First-principles data

DFT (r2SCAN) gives Ca4Nb2O9 (space group P-1, No. 2) a distance to the next valence band of 0.06 eV. DFT (r2SCAN) gives PrTa3O9 (space group P2_1/m, No. 11) a distance to the next valence band of 0.00 eV. DFT (r2SCAN) predicts that Zn3P2 (space group Ia-3) has a distance to the next valence band of 0.00 eV. DFT (r2SCAN) predicts that Na4VO4(OH) (space group Pnma) has a distance to the next valence band of 0.00 eV. r²SCAN+rVV10 gives KAgZrSe3 (space group P2_1/m, No. 11) a distance to the next valence band of 0.33 eV. r²SCAN+rVV10 predicts that C14H14N4O6 (space group P-1) has a distance to the next valence band of 0.11 eV. DFT (r2SCAN) gives SrBiCuOSe2 (space group P2_1/m, No. 11) a distance to the next valence band of 0.01 eV. DFT (r2SCAN) predicts that NaTlPtO4 (space group Imma, No. 74) has a distance to the next valence band of 0.00 eV. r²SCAN+rVV10 predicts that LiPbSeI (space group R3m, No. 160) has a distance to the next valence band of 0.99 eV.